DFT results

Calculations on electrons in the conduction band of RhSiTe (P2_1/c) with HSE06+SOC yield a maximum PF/τ at room temperature of 25 ×10¹⁰ W/(m K² s), a maximum PF/τ at 600 K of 65 ×10¹⁰ W/(m K² s) and a maximum PF/τ at 900 K of 92 ×10¹⁰ W/(m K² s).
With r2SCAN+SOC, we obtain for positive charge carriers (holes) in BaAu2F8 (I-4) (remark: The holes are so heavy that they may hop rather than move in bands, which the calculation assumes) a maximum PF/τ at room temperature of 1.5 ×10¹⁰ W/(m K² s), a maximum PF/τ at 600 K of 1.2 ×10¹⁰ W/(m K² s) and a maximum PF/τ at 900 K of 1.0 ×10¹⁰ W/(m K² s).
Calculations on electrons in the conduction band of Zn2GeSiN4 (I-4) with r2SCAN+SOC yield a maximum PF/τ at room temperature of 2.1 ×10¹⁰ W/(m K² s), a maximum PF/τ at 600 K of 5.8 ×10¹⁰ W/(m K² s) and a maximum PF/τ at 900 K of 10 ×10¹⁰ W/(m K² s).
Calculations on positive charge carriers (holes) in InSbSe4 (P2/m) with HSE06+SOC yield a maximum PF/τ at room temperature of 11 ×10¹⁰ W/(m K² s), a maximum PF/τ at 600 K of 29 ×10¹⁰ W/(m K² s) and a maximum PF/τ at 900 K of 46 ×10¹⁰ W/(m K² s).
With r2SCAN+SOC, we obtain for electrons in the conduction band of ScWN3 (P2_1/m) a peak τ-scaled power factor σS²/τ at room temperature under the constraint abs(S) ≥ 100 μV K⁻¹ of 3.7 ×10¹⁰ W/(m K² s) and a peak τ-scaled power factor σS²/τ at 600 K under the constraint abs(S) ≥ 100 μV K⁻¹ of 18 ×10¹⁰ W/(m K² s).
Calculations on positive charge carriers (holes) in calcium pyroniobate (P2_1) with HSE06+SOC (remark: The holes are so heavy that they may hop rather than move in bands, which the calculation assumes) yield a maximum PF/τ at room temperature of 5.2 ×10¹⁰ W/(m K² s).
Calculations on electrons in the conduction band of NaTlO2 (R-3m) with HSE06+SOC yield a maximum PF/τ at room temperature of 2.2 ×10¹⁰ W/(m K² s), a maximum PF/τ at 600 K of 5.9 ×10¹⁰ W/(m K² s) and a maximum PF/τ at 900 K of 11 ×10¹⁰ W/(m K² s).
Calculations on positive charge carriers (holes) in Ba2HfSe4 (I4/mmm) with r2SCAN+SOC (remark: The undoped crystal's own electrons and holes change the coefficient by 10 μV/K or more up to 10¹⁸ per cm³ at 600 K and up to 10¹⁹ at 900 K, and the second set's often at heavier doping and lower temperature too. Those values, of which some even have their sign reversed, hang on the gap, and on giving electrons and holes the same relaxation time. r2SCAN usually makes a gap too narrow. HSE06 gives these bands a gap of 1.12 eV) yield a maximum PF/τ at room temperature of 18 ×10¹⁰ W/(m K² s), a maximum PF/τ at 600 K of 39 ×10¹⁰ W/(m K² s) and a maximum PF/τ at 900 K of 48 ×10¹⁰ W/(m K² s).